Simulation summary

[PBEsol, quasi-harmonic to first order, at constant pressure] Y2S3 (space group R-3c): Cp at 300 K (PBEsol) = 116.0 J/(mol K)
[a learned potential, harmonic, on a structure that the potential relaxed and DFT didn't] Ca4SiO6 (space group R-3c), element: Ca: ω_upper/ω_lower of the lowest phonon gap (MLIP, 1 if none) = 1, zero-point energy from a machine-learned potential = 69.1 meV atom⁻¹, MLIP vibrational entropy S_vib at 298 K = 185 J/(mol K), calcium phonon band centre from a machine-learned interatomic potential = 245 1/cm, 1D u_rms (Ca, 298 K, ML potential) = 0.073 Å